Ba₂LaNbO₆ (C2/m, no. 12) was studied in PBEsol, where its cell volume equals 316.3 Å³ and its number of atoms in the cell equals 20.
Within PBEsol, SrPt₄O₈ (R3̄m, no. 166) is found to have a conventional cell volume (hexagonal axes, 39 atoms) of 596.6 Å³ and a volume per atom of 15.30 Å³.
Within optB86b-vdW, ZnTiO₃ (Cmc2₁, no. 36) is found to have a cell volume (Z = 4) of 213.6 Å³.
Within r²SCAN, LiYSiO₄ (P2₁/c, no. 14) is found to have a cell volume V of 311.4 Å³ and a number of formula units Z of 4.
Hg₃PaSe₂Br₆ (C2/m, no. 12) was studied in r2SCAN+rVV10, where its cell volume equals 800.4 Å³, its number of atoms in the cell equals 24 and its volume per atom equals 33.35 Å³.
SbAlP₂ (R3m, no. 160) was studied in MACE-MPA-0 (machine-learned potential), where its unit cell volume (hexagonal axes, Z = 3) equals 313.0 Å³.
Within r²SCAN, ScBi₃S₆ (R3̄, no. 148) is found to have a unit-cell volume (hexagonal axes) of 1589 Å³ and a number of formula units Z of 6.
V5MoFe4 (P4/mmm) was studied in MACE-MPA-0 (machine-learned potential), where its cell volume V equals 125.7 Å³ and its number of atoms in the cell equals 10.